Computed values

Within r2SCAN meta-GGA, tetragonal GdZnAsO (P4/nmm, tetragonal) (at a temperature of 600 K) is found to have a κL,a of 3.8 W/mK, a phonon thermal conductivity along b of 3.8 W/mK and a c-axis lattice thermal conductivity of 1.4 W/mK.
monoclinic BaSrCuO₃ (barium strontium copper oxide) (C2/m, monoclinic) (at a temperature of 300 K) was studied in r2SCAN meta-GGA, where its lattice thermal conductivity equals 5.5 W/mK, its isotopically pure lattice thermal conductivity equals 5.5 W/mK, its phonon thermal conductivity for a grain size of 100 nm equals 3.5 W/mK, its lattice component of thermal diffusivity equals 2.4 mm²/s, its isochoric heat capacity Cv equals 2.31 MJ/(m³ K) and its heat-capacity-weighted anharmonic linewidth-to-frequency ratio in percent equals 2.7.
orthorhombic Cs₃AuGe₄ (cesium gold germanide) (Pmmn, orthorhombic) (at a temperature of 300 K) was studied in r2SCAN meta-GGA, where its lattice thermal conductivity equals 0.41 W/mK, its isotopically pure lattice thermal conductivity equals 0.41 W/mK, its phonon thermal conductivity for a grain size of 100 nm equals 0.34 W/mK, its lattice component of thermal diffusivity equals 0.37 mm²/s, its isochoric heat capacity Cv equals 1.10 MJ/(m³ K) and its heat-capacity-weighted anharmonic linewidth-to-frequency ratio in percent equals 6.0.
Within r2SCAN meta-GGA, triclinic KPr(SO₄)₂ (P1̄, triclinic) (at a temperature of 600 K) is found to have a lattice thermal conductivity of 0.87 W/mK, an isotopically pure lattice thermal conductivity of 0.87 W/mK, a phonon thermal conductivity for a grain size of 100 nm of 0.83 W/mK, a lattice component of thermal diffusivity of 0.32 mm²/s, an isochoric heat capacity Cv of 2.68 MJ/(m³ K) and a heat-capacity-weighted anharmonic linewidth-to-frequency ratio in percent of 7.9.
orthorhombic thulium cobaltite (TmCoO₃) (Pnma, orthorhombic) (at a temperature of 300 K) was studied in r2SCAN+U, where its lattice thermal conductivity equals 11 W/mK, its isotopically pure lattice thermal conductivity equals 11 W/mK, its phonon thermal conductivity for a grain size of 100 nm equals 6.2 W/mK, its lattice component of thermal diffusivity equals 3.5 mm²/s, its isochoric heat capacity Cv equals 3.09 MJ/(m³ K) and its heat-capacity-weighted anharmonic linewidth-to-frequency ratio in percent equals 1.3.
Within r2SCAN meta-GGA, beta-molybdenum trioxide (P2₁/c, monoclinic) (at a temperature of 300 K) is found to have a lattice thermal conductivity of 5.2 W/mK, an isotopically pure lattice thermal conductivity of 5.2 W/mK, a phonon thermal conductivity for a grain size of 100 nm of 4.6 W/mK, a lattice component of thermal diffusivity of 2.3 mm²/s, an isochoric heat capacity Cv of 2.21 MJ/(m³ K) and a heat-capacity-weighted anharmonic linewidth-to-frequency ratio in percent of 2.4.
Within r2SCAN+rVV10, trigonal Mg₂Al₂S₅ (magnesium aluminum sulfide) (P3̄m1, trigonal) (at a temperature of 300 K) is found to have a κL,a of 15 W/mK, a phonon thermal conductivity along b of 15 W/mK and a c-axis lattice thermal conductivity of 1.5 W/mK.
CuGaGeS4 (I-4) (at 600 K) was studied in r2SCAN meta-GGA, where its lattice thermal conductivity equals 4.8 W/mK, its isotopically pure lattice thermal conductivity equals 4.9 W/mK, its phonon thermal conductivity for a grain size of 100 nm equals 2.8 W/mK, its lattice component of thermal diffusivity equals 2.4 mm²/s, its isochoric heat capacity Cv equals 1.99 MJ/(m³ K) and its heat-capacity-weighted anharmonic linewidth-to-frequency ratio in percent equals 3.1.
tetragonal Zn₂GeSiAs₄ (I4̄, tetragonal) (at a temperature of 600 K) was studied in r2SCAN meta-GGA, where its κL,a equals 8.8 W/mK, its phonon thermal conductivity along b equals 8.8 W/mK and its c-axis lattice thermal conductivity equals 8.7 W/mK.
Within r2SCAN+rVV10, Hg2Ge2As3P (C2) (at 600 K) (remark: metallic, and in good metals electrons carry most of the heat; the lattice part leaves out scattering by electrons, so may be too high) is found to have a κL,a of 0.57 W/mK, a phonon thermal conductivity along b of 0.53 W/mK and a c-axis lattice thermal conductivity of 0.60 W/mK.
Within r2SCAN meta-GGA, double perovskite strontium aluminum tantalate (Fm3̄m, cubic) (at a temperature of 300 K) is found to have a lattice thermal conductivity of 9.0 W/mK, an isotopically pure lattice thermal conductivity of 9.0 W/mK, a phonon thermal conductivity for a grain size of 100 nm of 7.5 W/mK, a lattice component of thermal diffusivity of 3.3 mm²/s, an isochoric heat capacity Cv of 2.71 MJ/(m³ K) and a heat-capacity-weighted anharmonic linewidth-to-frequency ratio in percent of 1.9.
orthorhombic LaScS₃ (lanthanum scandium sulfide) (Pnma, orthorhombic) (at a temperature of 300 K) was studied in r2SCAN meta-GGA, where its lattice thermal conductivity equals 2.0 W/mK, its isotopically pure lattice thermal conductivity equals 2.0 W/mK, its phonon thermal conductivity for a grain size of 100 nm equals 1.6 W/mK, its lattice component of thermal diffusivity equals 1.2 mm²/s, its isochoric heat capacity Cv equals 1.75 MJ/(m³ K) and its heat-capacity-weighted anharmonic linewidth-to-frequency ratio in percent equals 2.2.
Li2ZnGeSe4 (Pc) (at 300 K) was studied in r2SCAN meta-GGA, where its κL,a equals 4.7 W/mK, its phonon thermal conductivity along b equals 4.3 W/mK and its c-axis lattice thermal conductivity equals 4.4 W/mK.
Within r2SCAN+U, CoMn4O8 (C2/m) (at 300 K) is found to have a κL,a of 13 W/mK, a phonon thermal conductivity along b of 15 W/mK and a c-axis lattice thermal conductivity of 6.0 W/mK.
Within r2SCAN meta-GGA, monoclinic La₂GaN₃ (lanthanum gallium nitride) (C2/c, monoclinic) (at a temperature of 600 K) is found to have a lattice thermal conductivity of 1.6 W/mK, an isotopically pure lattice thermal conductivity of 1.6 W/mK, a phonon thermal conductivity for a grain size of 100 nm of 1.4 W/mK, a lattice component of thermal diffusivity of 0.65 mm²/s, an isochoric heat capacity Cv of 2.52 MJ/(m³ K) and a heat-capacity-weighted anharmonic linewidth-to-frequency ratio in percent of 6.4.
Within r2SCAN+rVV10, tetragonal Sr₃EuCl₈ (strontium europium chloride) (I4/mmm, tetragonal) (at a temperature of 300 K) is found to have a κL,a of 2.5 W/mK, a phonon thermal conductivity along b of 2.5 W/mK and a c-axis lattice thermal conductivity of 2.4 W/mK.